First-principles data

Q: What does r2SCAN give for GdMg6Rh3 (space group P6/mmm)?
A: The net magnetic moment is 0.00 μB per formula unit.

Task: estimate the r2SCAN result for LiCuSnF$_{6}$ (space group R3, No. 146).
Answer: magnetic moment per formula unit 0.00 μB

Task: estimate the PBEsol result for MnFePtCo$_{9}$ (space group P3m1, No. 156) (remark: another spin order may be lower).
Answer: total magnetic moment per formula unit 19.16 μB

Q: What does PBEsol give for ScC (space group Pnma, No. 62)?
A: The magnetic moment is 0.00 μB per formula unit.

Q: What does MN15-L give for BiFeO3 (space group P4mm)?
A: The net moment is 0.00 μB/formula unit.

Q: What does r2SCAN give for Mo$_{3}$OTe$_{3}$ (space group R$\bar{3}$, No. 148)?
A: The total magnetic moment is 0.99 μB/formula unit.

Q: What does r2SCAN give for Th$_{2}$Mn$_{2}$Co$_{15}$ (space group R$\bar{3}$m, No. 166)?
A: The net magnetic moment per f.u. is 30.08 Bohr magnetons.

Q: What does r2SCAN give for LaCo$_{3}$ (space group Pmmn, No. 59)?
A: The magnetic moment is 0.00 μB/formula unit.

Task: estimate the PBE result for Zr$_{6}$FeAl$_{2}$ (space group P$\bar{6}$2m, No. 189).
Answer: net magnetic moment 0.00 μB/formula unit

Task: estimate the r2SCAN result for Co$_{9}$Se$_{8}$ (space group P1, No. 1).
Answer: magnetic moment 1.17 μB per formula unit

Task: estimate the OFR2 result for Ru2CoNi (space group P-6m2) (remark: another spin order may be lower).
Answer: net magnetic moment 0.90 μB/formula unit

Q: What does PBEsol give for FeSn$_{2}$ (space group Fmmm, No. 69)?
A: The magnetic moment is 0.00 μB/formula unit.